Simulation summary

When AtCl5Rb6 [C2/m, #12] is calculated with r2SCAN+rVV10, the mean Bader charge (Rb) is 0.84 e, the mean Bader charge (At) is -0.77 e and the mean Bader charge (Cl) is -0.86 e.